formula	symmetry	theory	result
AgAlSnSe4	I-4	the study of doping limits (r2SCAN+rVV10, against HSE06's band edges)	E_C − E_F at the n-type doping limit 0.705 eV; lowest Fermi level attainable by p-type doping, referenced to the VBM 0.56 eV
hexagonal BaSn₃O₄	P-62c	the study of doping limits (r2SCAN, against HSE06's band edges)	E_C − E_F at the n-type doping limit 0.52 eV; lowest Fermi level attainable by p-type doping, referenced to the VBM 0.22 eV
CuZn2InSe4	I-42m	the study of doping limits (r2SCAN, against HSE06's band edges)	E_C − E_F at the n-type doping limit 0.17 eV; lowest Fermi level attainable by p-type doping, referenced to the VBM 0.29 eV; higher of the two doping limits, each measured into the gap from its band edge 0.29 eV
cubic Ag₄(SO₄)Te	P2₁3	the study of doping limits (r2SCAN, against HSE06's band edges)	E_C − E_F at the n-type doping limit -0.186 eV; lowest Fermi level attainable by p-type doping, referenced to the VBM 0.53 eV
monoclinic Sr₃Ga₂As₄	C2/c	the study of doping limits (r2SCAN+rVV10, against HSE06's band edges)	E_C − E_F at the n-type doping limit 0.07 eV; lowest Fermi level attainable by p-type doping, referenced to the VBM -0.56 eV
InAl3N4	Cm	the study of doping limits (r2SCAN, against HSE06's band edges)	E_C − E_F at the n-type doping limit -0.28 eV; lowest Fermi level attainable by p-type doping, referenced to the VBM 0.36 eV; higher of the two doping limits, each measured into the gap from its band edge 0.36 eV
monoclinic silver metaborate (AgBO₂)	Cc	the study of doping limits (r2SCAN, against HSE06's band edges)	E_C − E_F at the n-type doping limit 1.31 eV; lowest Fermi level attainable by p-type doping, referenced to the VBM -0.38 eV